Ba3InP3 [Pnma]
functional: r²SCAN+rVV10
bulk modulus: 37 GPa

cubic Sc6In2ON [Fm-3m]
functional: r2SCAN meta-GGA
bulk modulus: 108 GPa

orthorhombic Sc4As3S [Cmmm]
functional: r2SCAN meta-GGA
bulk modulus: 95 GPa

monoclinic ScIn3S6 [P21/m]
functional: r2SCAN meta-GGA
bulk modulus: 70 GPa

Y2Rh3Sn5 [Cmc21]
functional: r2SCAN meta-GGA
bulk modulus: 110 GPa

rhombohedral Ba6Ga5O [R-3c]
functional: r2SCAN meta-GGA
bulk modulus: 32 GPa

Zr6ZnIn5 [Cmmm]
functional: r2SCAN meta-GGA
bulk modulus: 101 GPa

4H-barium manganite
functional: r²SCAN+U
bulk modulus: 132 GPa

Ca2OBrI [C2/m]
functional: DFT (PBEsol)
bulk modulus: 25 GPa

orthorhombic ferric titanate [Cmcm]
functional: r2SCAN meta-GGA
bulk modulus: 188 GPa

trigonal YAl2Si2 [P-3m1]
functional: r2SCAN meta-GGA
bulk modulus: 83 GPa

CdAs2O6 [P-31m]
functional: r²SCAN+rVV10
bulk modulus: 158 GPa

monoclinic Zn4MnSe5 [Cm]
functional: r2SCAN meta-GGA
bulk modulus: 62 GPa

orthorhombic K2TiF5 [Pnma]
functional: r²SCAN+U
bulk modulus: 40 GPa

trigonal SiSeO [P31]
functional: PET-MAD-S 1.6 (machine-learned potential)
bulk modulus: 46 GPa

tetragonal YMgRh2 [P4/mmm]
functional: r2SCAN meta-GGA
bulk modulus: 119 GPa